Hf2Nb4Ge6Sb5Te (P4mm) by r2SCAN => conventional cell volume 355.9 Å³, number of formula units Z 1
AuBe5-type HfNi5 by MACE-MPA-0 (machine-learned potential) => conventional cell volume (Z = 4) 299.5 Å³, volume per atom 12.48 Å³
MnPt4CoNi3 intermetallic (Imm2, no. 44) by PBEsol => conventional cell volume 231.8 Å³, number of formula units Z 2
NaCrO2(SO4) (Ama2, no. 40) by r²SCAN+U => cell volume V 491.8 Å³, number of atoms in the cell 36
Mg2MnBN3 (P4/mmm) by r2SCAN => cell volume V 74.90 Å³, number of formula units Z 1
cesium monoantimonide (P2_1/c, no. 14) by r²SCAN+rVV10 => unit cell volume (Z = 8) 734.9 Å³
RbK2Pd2Au5 intermetallic (Cmmm, no. 65) by r2SCAN => volume of the conventional unit cell (20 atoms) 523.8 Å³
lutetium zirconium arsenide LuZr2As3 (R-3m, no. 166) by r2SCAN => cell volume (hexagonal axes) 763.2 Å³, number of atoms in the cell 36
rock salt ytterbium(II) selenide by SCAN => unit cell volume 193.3 Å³, number of formula units Z 4, volume per atom 24.16 Å³
Be2PbS3 (P-3m1) by PBEsol => cell volume 95.25 Å³, number of formula units Z 1
CdMg3SeTeS2 (Pmm2, no. 25) by PBEsol => unit cell volume (8 atoms) 210.8 Å³
Ti2Mo2S5Te3 (P3m1, no. 156) by HSE06+D3(BJ) => volume of the conventional unit cell (12 atoms) 235.6 Å³, volume per atom 19.64 Å³
Zr7Pb3C4H4 (R-3m, no. 166) by PBEsol => unit cell volume (hexagonal axes, 54 atoms) 791.1 Å³
hafnium tungsten titanium oxide HfWTi2O8 (Cm, no. 8) by LDA => unit-cell volume 296.9 Å³, number of atoms in the cell 24
titanium tantalum germanide Ti3TaGe2 (P-3m1, no. 164) by WC => unit-cell volume 93.26 Å³, number of formula units Z 1
Y4Rh4PbSi3 (I4mm) by r²SCAN+SOC => unit cell volume (Z = 2) 477.2 Å³, volume per atom 19.88 Å³
Sc3AuIn2 (P4/mmm) by PET-OMat-S (machine-learned potential) => volume of the conventional unit cell (6 atoms) 130.7 Å³, volume per atom 21.78 Å³
NbSe2Cl2 (C2/m, no. 12) by r²SCAN+D3(BJ) => cell volume V 467.1 Å³, number of formula units Z 4
zirconium selenide ZrSe (P4/nmm, no. 129) by r²SCAN-L => volume of the conventional unit cell (4 atoms) 84.15 Å³
CaSn(SO4)2 (P-3m1, no. 164) by r2SCAN => volume of the conventional unit cell (12 atoms) 178.0 Å³, volume per atom 14.83 Å³
cadmium lanthanum indium silicide Cd2LaInSi (I4mm, no. 107) by PBEsol => unit-cell volume 229.5 Å³, number of formula units Z 2, volume per atom 22.95 Å³
Tl3As2Br9 (Cm, no. 8) by r²SCAN+rVV10 => unit cell volume (Z = 2) 870.2 Å³
calcium thorium bromide CaThBr6 (Pmma, no. 51) by r²SCAN+rVV10 => unit cell volume (16 atoms) 465.4 Å³
palladium germanide Pd3Ge2 (Cmcm, no. 63) by r2SCAN => unit-cell volume (Z = 4) 316.4 Å³, volume per atom 15.82 Å³